{"formula": "Li7O6Pt", "sg": "R3, No. 146", "xc": "hybrid DFT (HSE06)", "max abs(m) in Pt atomic spheres [Bohr magnetons]": 0.39}
{"formula": "CoInY4", "sg": "F-43m, No. 216", "xc": "DFT (r2SCAN)", "volume [Å^3/atom]": 26.1}
{"formula": "GaIn7S48Sb24", "sg": "Cm, No. 8", "xc": "HSE06+D3", "formation enthalpy [eV atom⁻¹]": -0.30}
{"formula": "silinaite (NaLiSi2O5·2H2O)", "case": "hole-type charge carriers", "xc": "HSE06 with spin–orbit coupling", "maximum PF/τ at 300 K [×10¹⁰ W/(m K² s)]": 16, "maximum PF/τ at 600 K [×10¹⁰ W/(m K² s)]": 19, "maximum PF/τ at 900 K [×10¹⁰ W/(m K² s)]": 17}
{"formula": "PbC12N4H10Cl2", "sg": "P-1, No. 2", "xc": "r²SCAN+rVV10", "bulk modulus B [GPa]": 13}
{"formula": "RbRhSe2", "sg": "R3m, No. 160", "case": "on the lattice of RbRhS2", "xc": "MS1", "calculated minimum direct band gap [eV]": 1.570}
{"formula": "filled skutterudite Fe4P12Th", "xc": "hybrid DFT (HSE06)", "calculated E_g (direct) [eV]": 1.27, "calculated energy gap including spin-orbit interaction [eV]": 1.07, "calculated minimum direct band gap with spin-orbit coupling [eV]": 1.26}
{"formula": "Ba2FO3Sc", "sg": "P4/nmm, No. 129", "case": "-1.6% uniaxial strain along [001]", "xc": "PET-OMat-S (machine-learned potential)", "lowest ω_opt(Γ) (< 0 if imaginary) [cm^-1]": 43.75}